DFT results

Fm-3m Mg2Si(111) on Pmn21 Ag3PS4(010) | r2SCAN+rVV10 with HSE06 band edges | valence offset (film less substrate) 1.58 eV | conduction offset (film less substrate) -0.18 eV
Pr8Ru4O19 [P-4] | r²SCAN | density 6.74 g/cm³ | energy above competing phases 59 meV/atom
Ca2PdPtZn [Imm2] | r²SCAN | resistivity times mean free path along worst axis 19.2 ×10⁻¹⁶ Ω m²
La2CuPdO6 [P21/c] | PBEsol+U | electronic permittivity 9.39 | ionic permittivity 13.8 | refractive index 3.06 | birefringence 0.114 | reflectance below the gap 0.258 | electronic polarisability 21.7 Å³ per formula unit
Cl3Cs2Na [Cmcm, No. 63] | r2SCAN+rVV10 | electron density of states mass 0.44 m_e | effective density of conduction states at 300 K 7.3e+18 per cm³ | distance to the next conduction band 0.64 eV | hole mass 2.7 m_e | hole density of states mass 4.9 m_e | effective density of valence states at 300 K 2.7e+20 per cm³
PdNiInSn [P4mm], -3.6% uniaxial strain along [001] | vdW-DF2 | volume 21 Å³ per atom
BaSrPtZn [R3m] | SevenNet-0 (machine-learned potential) | volume 37 Å³ per atom
CaCl2-type O2Pt(010), terminated by O over Pt | r²SCAN | surface energy 2.0 J/m²
CdHgS2(010) [Pmn2_1, No. 31], terminated by a half-occupied layer of HgS over CdS, from the bulk band edges | r2SCAN+rVV10 | surface electron affinity 5.8 eV
Na2AgScI6 [R3] | r2SCAN+rVV10 | energy above hull 39 meV/atom | cohesive energy 3.01 eV/atom | density 4.43 g/cm³ | formation energy with spin-orbit coupling -1.162 eV/atom
Nb2NiRuSn2 [I-42d, No. 122], tin vacancy (V_Sn) | r2SCAN with HSE06 band edges (remark: further charges may be stable) | zero phonon line (electron capture at charge +2) 0.30 eV | relaxation energy (electron capture at charge +2) 0.08 eV | emission peak if radiative (electron capture at charge +2) 0.23 eV | emission width at 300 K (electron capture at charge +2) 0.15 eV
BiCuGeSe [R3m, No. 160] | r²SCAN | density 6.834 g/cm³ | mean distance to the nearest neighbour 2.495 Å | lattice constant a 4.178 Å | lattice constant c 20.45 Å | mean distance from the Bi site to its 4 nearest neighbours 2.741 Å
orthorhombic SrCaGe(001) with a cubic ScSb(100) overlayer | r2SCAN+rVV10 (remark: this method failed a lab check: work of separation) | work of separation 0.89 J/m²
Ga2LaO6Y [P4/mmm, No. 123] | r²SCAN | density 6.82 g/cm³ | energy above competing phases 172 meV/atom | cohesive energy 5.91 eV/atom
AuCrF6 [R-3], at 600 K | r2SCAN+U | frequency below which heat is carried (50%) 47 cm-1 | frequency below which heat is carried (90%) 91 cm-1
Co8Hf3Pd [R3m, No. 160] | r²SCAN | log moment slope with log volume 1.12 | hydrostatic bulk modulus 180 GPa
Sc4BBr2Cl3 [C2/m] | r²SCAN | wavelength (dip in reflectance) 430 nm | reflectance (dip in reflectance) 15 %
Cu4P3Rb [R-3m, No. 166] | GGA-PBEsol | elastic constant C33 123.4 GPa | elastic constant C44 28.87 GPa | Poisson's ratio (Hill average) 0.317 | longitudinal speed of sound in a polycrystal 4.593 km/s | transverse speed of sound in a polycrystal 2.379 km/s | elastic Debye temperature 306.0 K
Sc5O [C2/c] | r²SCAN | states at the Fermi level 0.85 per eV per atom
Y11GeW12O48 [P1] | r2SCAN+U (remark: the magnetic order is undecided) | magnetic moment 0.0 μB per atom
AlIn3P4(11-20) [R-3m, No. 166], film 9.5 angstroms in thickness | GGA-PBEsol | work function 4.8 eV
Ba15Ca4Sr(001) [P4/mmm, No. 123], terminated by a half-occupied layer of BaSr over 2 Ba | r²SCAN | tensile surface stress averaged over directions 0.4 N/m
tetragonal Ba2OTe(001) with an orthorhombic W2C(111) overlayer | r2SCAN+rVV10 | shortest distance across 2.79 Å | interface dipole 2.08 eV
Li2N11Sc6V2YZr(001) [Pm, No. 6] | r²SCAN | surface energy 0.5 J/m²